r²SCAN+rVV10 run on MgCd8Zn23Te32 [P-42m] finished: cell volume V = 1908 Å³, number of atoms in the cell = 64, volume per atom = 29.81 Å³
r2SCAN run on La3SnO [Pm-3m] finished: volume of the conventional unit cell = 129.6 Å³, number of formula units Z = 1, volume per atom = 25.92 Å³
HSE06 run on NaO [P42/mnm] finished: unit-cell volume = 121.9 Å³, number of atoms in the cell = 8
HSE06 run on MoPtAl2 [P4/mmm] finished: unit-cell volume (4 atoms) = 58.34 Å³